Simulation summary

Q: What does DFT-r2SCAN give for 6H-rubidium zinc fluoride (temperature: 300 K)?
A: The median free path (heat carriers) is 14 nm, the median speed (heat carriers) is 2.4 km/s and the median lifetime (heat carriers) is 5.2 ps.

Q: What does DFT-r2SCAN give for NiRuSe4 in P21/c (at 600 K)?
A: The median free path (heat carriers) is 16 nm, the median speed (heat carriers) is 2.6 km/s and the median lifetime (heat carriers) is 6.6 ps.